Crystal; Space group; Case; Theory; Remark; Result
zinc-blende InP; -; defect pair of P-site O and P-site N; HSE06 hybrid DFT; -; "trap level E_t − E_v (+/0) 1.15 eV; trap depth E_c − E_t (+/0) 0.20 eV; trap level E_t − E_v (0/-) 1.24 eV; trap depth E_c − E_t (0/-) 0.12 eV"
Sr3MnHf2O9; P-3m1; -; r2SCAN+U; -; "C11 320 GPa; C12 103 GPa; C13 112 GPa; C33 302 GPa; C44 124 GPa; C14 -21.0 GPa"
Gd2NpN4; Pbam, No. 55; -; r2SCAN meta-GGA; -; "unsigned on-site spin magnetic moment (Gd, w/ SOC) 6.85 μ_B; unsigned on-site spin magnetic moment (Np, w/ SOC) 0.94 μ_B"
B2 CoAl; Pm-3m; Cu substituting for Co, 1 in 16; AM05; -; N(E) within ~0.4 eV of E_F 0.515 states/eV per atom
NbRuGe; P-62m, No. 189; -; r2SCAN meta-GGA; -; "real part of the dielectric function at 633 nm 12; imaginary part of the relative permittivity at 633 nm 33"
Ru2Si on Si(001), with segregated Sn; -; -; r2SCAN with HSE06 band edges; this method failed its lab check; "n-type Schottky barrier height 0.66 eV; p-type Schottky barrier height 0.46 eV"
Pd(111) (Fm-3m)/Si2CN4(100) (Aea2) stack; -; -; r2SCAN+rVV10; -; "closest atomic contact across the interface 2.01 Å; dipole potential step across the interface -0.30 eV"
Ca3Ni4Cu4; I-43m; -; r2SCAN meta-GGA; -; volume per atom 17 Å^3/atom